SrCu2Sn2 [#129]
functional: r2SCAN meta-GGA
distance between the nearest copper and tin atoms: 2.61 Å
distance between the nearest strontium and copper atoms: 3.44 Å

Ac6TeO12 [#148]
functional: r2SCAN meta-GGA
distance between the nearest tellurium and oxygen atoms: 1.97 Å
distance between the nearest actinium and oxygen atoms: 2.43 Å

Sr3SeS2 [#71]
functional: r2SCAN+rVV10
distance between the nearest strontium and sulfur atoms: 3.00 Å
distance between the nearest strontium and selenium atoms: 3.05 Å

MnInPuCl6 [#163]
functional: r2SCAN+U
distance between the nearest manganese and chlorine atoms: 2.56 Å
distance between the nearest plutonium and chlorine atoms: 2.74 Å
distance between the nearest indium and chlorine atoms: 3.19 Å